First-principles data

With hybrid DFT (HSE06), we obtain for Si vacancy in MgHgSi2P4 (I-4) (site 2d at 0 0.5 0.75) (remark: further charges may be stable) an ε(2+/0) − E<sub>v</sub> of 0.89 eV, an E<sub>c</sub> − ε(2+/0) of 1.31 eV, an ε(0/1-) − E<sub>v</sub> of 1.71 eV, an E<sub>c</sub> − ε(0/1-) of 0.49 eV, an ε(1-/2-) − E<sub>v</sub> of 1.94 eV and an E<sub>c</sub> − ε(1-/2-) of 0.25 eV.

Calculations on a Ge dopant on a P site (Ge<sub>P</sub>) in orthorhombic SiP<sub>2</sub> (Pbam) (Wyckoff site 4h, x = 0.11, y = 0.61, z = 0.5) with r²SCAN+rVV10 with HSE06 band edges (remark: further charges may be stable) yield an ε(0/1-) − E<sub>v</sub> of 0.90 eV and an E<sub>c</sub> − ε(0/1-) of 0.97 eV.

Calculations on H at an interstitial site (H<sub>i</sub>) in SrAgAsO<sub>4</sub> (Cmcm) with r²SCAN with HSE06 band edges yield an ε(1+/1-) − E<sub>v</sub> of 2.77 eV and an E<sub>c</sub> − ε(1+/1-) of 0.35 eV.

Calculations on interstitial S (S<sub>i</sub>) in ZnS (P3m1) with r²SCAN with HSE06 band edges yield an ε(2+/1+) − E<sub>v</sub> of 0.17 eV, an E<sub>c</sub> − ε(2+/1+) of 3.21 eV, an ε(1+/0) − E<sub>v</sub> of 0.69 eV, an E<sub>c</sub> − ε(1+/0) of 2.69 eV, an ε(0/2-) − E<sub>v</sub> of 3.06 eV and an E<sub>c</sub> − ε(0/2-) of 0.32 eV.